DFT results

| compound | space group | theory | volume of the unit cell (14 atoms) [Å³] |
|---|---|---|---|
| Co6Ir | C2/m | r²SCAN | 161.1 |